Si: silicon with 2 Si removed, in charge state −1, structure b60836 by r²SCAN → energy change from the start -1.74 eV